{"compound": "CeMnSi2", "space_group": "No. 63", "method": "r2SCAN", "incompressibility [GPa]": 85}